Simulation summary

Crystal	Symmetry	Functional	Plasma frequency [eV]	Fermi-surface rms average of v_F [×10⁵ m/s]	ρ·λ [×10⁻¹⁶ Ω m²]	Lowest Drude plasma frequency [eV]	Maximum plasma energy ħω_p [eV]	ρλ product along the best axis [×10⁻¹⁶ Ω m²]
Y2MnPt3Ga4	P-4m2	r²SCAN	3.39	3.82	17.5	2.11	3.88	13.4
Mg3Ir2PtIn3	P-62m	r²SCAN	4.54	5.75	15.1	3.89	4.83	13.9